DFT results

Formula & Space group & Case & Theory & Remark & Result \\
\hline
MgCaLiNaP$_{2}$ & P3m1 & - & r2SCAN & - & formation energy -0.92 eV per atom \\
Tl$_{5}$MgAu$_{6}$Ba$_{2}$ & Pm & - & HSE06 & doubtful: it includes the strain energy of another functional's geometry & formation energy -0.38 eV per atom \\
Mn$_{3}$CrGe & Cm & - & r2SCAN & - & plasma frequency 2.24 eV; rms Fermi velocity 2.02 ×10⁵ m/s; resistivity times mean free path 21.9 ×10⁻¹⁶ Ω m²; lowest plasma frequency 1.87 eV; highest plasma frequency 2.50 eV; resistivity times mean free path along best axis 15.9 ×10⁻¹⁶ Ω m² \\
2H delafossite copper indium oxide & - & - & r2SCAN & - & static dielectric constant 8.2 \\
AuFe$_{2}$V$_{2}$ & P4/mbm & - & r2SCAN & - & interband ε2 (3 eV) 19; interband ε2 (5 eV) 9.8 \\
TlSO3Cl & R-3m & - & r2SCAN shifted to the HSE06 gap & - & refractive index at long wavelengths 1.84; electronic permittivity 3.37; refractive index at 589 nm 1.87; birefringence at long wavelengths 0.112; birefringence at 589 nm 0.130; Abbe number 33 \\
VPbTlCl$_{6}$ & P312 & - & r2SCAN+U+rVV10 shifted to the HSE06 gap & - & refractive index at 589 nm (across c) 2.04; refractive index at 589 nm (along c) 1.92 \\
Cu$_{4}$Pd$_{2}$Y$_{3}$ & C2/m & - & r2SCAN & - & formation energy -0.46 eV per atom \\
Sc6Ga2CN & Fm-3m & - & r2SCAN & - & reflectance (450 nm) 55 %; reflectance (550 nm) 45 %; reflectance (633 nm) 51 %; reflectance (650 nm) 50 % \\
BeMgTe$_{2}$ & Pmn2$_{1}$ & conduction-band electrons & r2SCAN with spin–orbit coupling & - & Seebeck coefficient at 600 K (doping 1e+18 per cm³) -503 μV/K; Seebeck coefficient at 600 K (doping 1e+19 per cm³) -311 μV/K; Seebeck coefficient at 600 K (doping 1e+20 per cm³) -158 μV/K; Seebeck coefficient at 600 K (doping 1e+21 per cm³) -59 μV/K \\
TiLiRb$_{2}$F$_{6}$ & Immm & - & r2SCAN+U & - & electron density of states mass 18 m_e; effective density of conduction states at 300 K 1.9e+21 per cm³; distance to the next conduction band of its spin 0.00 eV; distance to the conduction bottom of the other spin 0.62 eV; hole mass 23 m_e; hole density of states mass 8.8 m_e \\
Cu$_{3}$YSi$_{2}$ & C2/m & - & r2SCAN & - & mean Bader basin volume (Y) 15.3 Å³; mean Bader basin volume (Cu) 13.3 Å³; mean Bader basin volume (Si) 17.8 Å³ \\
C$_{20}$H$_{10}$F$_{6}$ & C2/c & - & r2SCAN & - & r2SCAN gap without the coupling 2.34 eV \\
ordered Hf$_{0.75}$Zr$_{0.25}$O$_{2}$ & P1 & Hf self-interstitial & r2SCAN with HSE06 band edges & further charges may be stable & transition level above valence band (+4/+3) 4.02 eV; transition level below conduction band (+4/+3) 1.76 eV; transition level above valence band (+3/0) 4.21 eV; transition level below conduction band (+3/0) 1.57 eV \\
CrInCl$_{3}$ & Pm$\bar{3}$m & - & r2SCAN+U & - & magnetic moment 0.80 μB per atom \\
Zn$_{3}$OF$_{4}$ & Cc & - & r2SCAN & - & bulk modulus 104 GPa \\